DFT (r2SCAN) gives CF-type CaAl₂O₄ (at 8 GPa) a maximum first-shell O–neighbour separation r_max of 1.953 Å and a (V − V_0)/V_0 of -3.537 %.